Ge2SiC in No. 115 by r2SCAN => unit cell volume (Z = 1) 65.60 Å³
Sr2Bi2HfTa2O12 in No. 7 by r2SCAN+rVV10 => cell volume V 517.2 Å³, number of formula units Z 2
D022 NbAl3 by r2SCAN => volume of the unit cell 125.7 Å³, number of formula units Z 2, volume per atom 15.71 Å³
Ru-Ir compound Ru7Ir3 in No. 156 by PBEsol => unit cell volume 135.2 Å³, number of formula units Z 1